When yttrium hypocarbide electride is calculated with r2SCAN, the cell volume V (hexagonal axes) is 208.5 Å³, the number of atoms in the cell is 9 and the volume per atom is 23.16 Å³.

We ran r2SCAN+U on Ba$_2$Nd$_2$Fe$_4$O$_{11}$ (Cmmm) and found that its cell volume (Z = 2) is 486.4 Å³.

When rutile vanadium(IV) oxide is calculated with PBE, the volume of the unit cell is 59.85 Å³ and the number of atoms in the cell is 6.

When AlNO$_4$ (P3$_1$21) is calculated with PBEsol, the unit-cell volume is 176.8 Å³ and the number of formula units Z is 3.

We ran PBEsol on NaMgBO3 (C2/c) and found that its unit cell volume (24 atoms) is 239.5 Å³.

When K3Mn2O8 (R-3m) is calculated with PBEsol, the volume of the conventional unit cell (hexagonal axes) is 597.1 Å³, the number of atoms in the cell is 39 and the volume per atom is 15.31 Å³.

When HgMoIr$_2$ (P4/mmm) is calculated with TM, the unit cell volume (4 atoms) is 63.07 Å³.

When Cd4Hg4Se7Te (Pmm2) is calculated with PBEsol, the unit cell volume is 469.0 Å³ and the number of atoms in the cell is 16.

We ran r2SCAN+SOC on La2Pt2SbAs (C2/m) and found that its unit cell volume is 576.2 Å³ and its number of atoms in the cell is 24.

We ran PBEsol on Ag$_2$ScTlS$_4$ (I$\bar{4}$) and found that its unit cell volume (16 atoms) is 384.5 Å³.

When MgCd$_3$SeTe$_3$ (Amm2) is calculated with PET-MAD-S 1.6 (machine-learned potential), the unit cell volume is 530.9 Å³, the number of formula units Z is 2 and the volume per atom is 33.18 Å³.

When Cu2Ga2Te3S (C2) is calculated with r2SCAN+rVV10+SOC, the unit-cell volume is 392.9 Å³ and the number of formula units Z is 2.

We ran PBEsol on Ga$_2$Al$_2$NSb$_3$ (P$\bar{4}$m2) and found that its unit cell volume (8 atoms) is 189.5 Å³.

When CaSc$_2$Si$_2$ (P4mm) is calculated with PBE, the unit cell volume (Z = 1) is 149.4 Å³.

We ran optB88-vdW on Zr$_3$Ru (Immm) and found that its volume of the unit cell is 161.6 Å³, its number of atoms in the cell is 8 and its volume per atom is 20.20 Å³.

We ran r2SCAN on Al$_3$BC$_3$ (P$\bar{3}$c1) and found that its unit-cell volume is 476.7 Å³, its number of formula units Z is 6 and its volume per atom is 11.35 Å³.

We ran r2SCAN+rVV10 on Pb2Nb2O7 (Cmc21) and found that its cell volume V is 615.6 Å³, its number of atoms in the cell is 44 and its volume per atom is 13.99 Å³.

We ran PET-OMat-S (machine-learned potential) on Hg5S4Te (I-4m2) and found that its unit cell volume (20 atoms) is 576.7 Å³ and its volume per atom is 28.83 Å³.

We ran r2SCAN+rVV10 on LaSbS (P2$_1$/m) and found that its conventional cell volume (Z = 2) is 157.6 Å³.

We ran r2SCAN on BiCuF6 (C2/m) and found that its unit cell volume is 207.4 Å³ and its number of atoms in the cell is 16.

When Li$_2$SrTaNbS$_7$ (Cmmm) is calculated with MACE-MPA-0 (machine-learned potential) (remark: doubtful: it relaxed to a cell whose proportions differ from the given one's by over 8%), the unit cell volume (Z = 4) is 1056 Å³.

We ran r2SCAN on Ru2Ir3B3 (Amm2) and found that its unit cell volume (32 atoms) is 375.7 Å³.

We ran CAM-B3LYP on ZnHg4SSeTe3 (Cm) and found that its cell volume V is 615.4 Å³, its number of formula units Z is 2 and its volume per atom is 30.77 Å³.

We ran vdW-DF3-opt2 on 3R-tantalum carbosulfide (R$\bar{3}$m) and found that its volume of the unit cell (hexagonal axes, Z = 3) is 236.4 Å³.